{"formula": "reedmergnerite (NaSi3BO8)", "case": "hole transport", "xc": "r2SCAN + SOC", "remark": "The holes are so heavy that they may hop rather than move in bands, which the calculation assumes", "max. power factor/τ (T = 300 K) [×10¹⁰ W/(m K² s)]": 2.9, "max. power factor/τ (T = 600 K) [×10¹⁰ W/(m K² s)]": 3.5, "max. power factor/τ (T = 900 K) [×10¹⁰ W/(m K² s)]": 4.5}
{"formula": "Ca3IrC3N3", "sg": "P63/m", "case": "hole transport", "xc": "r2SCAN + SOC", "remark": "The undoped crystal's own electrons and holes change the coefficient by 10 μV/K or more up to 10¹⁸ per cm³ at 600 K and up to 10¹⁹ at 900 K, and the second set's often at heavier doping and lower temperature too. Those values, of which some even have their sign reversed, hang on the gap, and on giving electrons and holes the same relaxation time. r2SCAN usually makes a gap too narrow. HSE06 gives these bands a gap of 1.43 eV", "max. power factor/τ (T = 300 K) [×10¹⁰ W/(m K² s)]": 26, "max. power factor/τ (T = 600 K) [×10¹⁰ W/(m K² s)]": 26, "max. power factor/τ (T = 900 K) [×10¹⁰ W/(m K² s)]": 22}
{"formula": "ScMg2SbO6", "sg": "R3", "case": "electrons as charge carriers", "xc": "r2SCAN + SOC", "peak τ-scaled power factor σS²/τ at 300 K under the constraint abs(S) ≥ 100 μV K⁻¹ [×10¹⁰ W/(m K² s)]": 2.9}
{"formula": "TbAsO4", "sg": "I41/amd", "case": "electrons", "xc": "HSE06 hybrid DFT", "max. power factor/τ (T = 300 K) [×10¹⁰ W/(m K² s)]": 2.7, "max. power factor/τ (T = 600 K) [×10¹⁰ W/(m K² s)]": 7.6, "max. power factor/τ (T = 900 K) [×10¹⁰ W/(m K² s)]": 14}
{"formula": "CaAs2O6", "sg": "P-31m", "case": "holes", "xc": "r2SCAN + SOC", "remark": "The holes are so heavy that they may hop rather than move in bands, which the calculation assumes", "max. power factor/τ (T = 300 K) [×10¹⁰ W/(m K² s)]": 23, "max. power factor/τ (T = 600 K) [×10¹⁰ W/(m K² s)]": 29, "max. power factor/τ (T = 900 K) [×10¹⁰ W/(m K² s)]": 29}
{"formula": "hexagonal BiNa3", "sg": "P63/mmc", "case": "electrons as charge carriers", "xc": "HSE06 + SOC", "max. power factor/τ (T = 300 K) [×10¹⁰ W/(m K² s)]": 0.97, "max. power factor/τ (T = 600 K) [×10¹⁰ W/(m K² s)]": 2.5, "max. power factor/τ (T = 900 K) [×10¹⁰ W/(m K² s)]": 4.9}
{"formula": "In3AsTeSe2", "sg": "Cm", "case": "electrons as charge carriers", "xc": "r2SCAN + SOC", "remark": "The undoped crystal's own electrons and holes change the coefficient by 10 μV/K or more up to 10¹⁸ per cm³ at 900 K, and the second set's often at heavier doping and lower temperature too. Those values hang on the gap, and on giving electrons and holes the same relaxation time. r2SCAN usually makes a gap too narrow. HSE06 gives these bands a gap of 1.10 eV", "max. power factor/τ (T = 300 K) [×10¹⁰ W/(m K² s)]": 1.3, "max. power factor/τ (T = 600 K) [×10¹⁰ W/(m K² s)]": 6.2, "max. power factor/τ (T = 900 K) [×10¹⁰ W/(m K² s)]": 16}
{"formula": "LiNO3·3H2O", "sg": "Cmcm", "case": "hole transport", "xc": "r2SCAN + SOC", "remark": "The holes are so heavy that they may hop rather than move in bands, which the calculation assumes", "max. power factor/τ (T = 300 K) [×10¹⁰ W/(m K² s)]": 5.2, "max. power factor/τ (T = 600 K) [×10¹⁰ W/(m K² s)]": 4.0, "max. power factor/τ (T = 900 K) [×10¹⁰ W/(m K² s)]": 3.2}
{"formula": "Al2MoO6", "sg": "P42/mnm", "case": "electrons", "xc": "HSE06 + SOC", "max. power factor/τ (T = 600 K) [×10¹⁰ W/(m K² s)]": 14, "max. power factor/τ (T = 900 K) [×10¹⁰ W/(m K² s)]": 23}
{"formula": "LaSeF", "sg": "P63/mmc", "case": "holes", "xc": "HSE06 + SOC", "max. power factor/τ (T = 300 K) [×10¹⁰ W/(m K² s)]": 6.3, "max. power factor/τ (T = 600 K) [×10¹⁰ W/(m K² s)]": 17, "max. power factor/τ (T = 900 K) [×10¹⁰ W/(m K² s)]": 31}
{"formula": "BaGaAlO4", "sg": "C2", "case": "electrons", "xc": "r2SCAN + SOC", "max. power factor/τ (T = 300 K) [×10¹⁰ W/(m K² s)]": 2.7, "max. power factor/τ (T = 600 K) [×10¹⁰ W/(m K² s)]": 7.4, "max. power factor/τ (T = 900 K) [×10¹⁰ W/(m K² s)]": 13}
{"formula": "AgP2", "sg": "P21/c", "case": "electrons as charge carriers", "xc": "HSE06 + SOC", "max. power factor/τ (T = 300 K) [×10¹⁰ W/(m K² s)]": 13, "max. power factor/τ (T = 600 K) [×10¹⁰ W/(m K² s)]": 39, "max. power factor/τ (T = 900 K) [×10¹⁰ W/(m K² s)]": 68}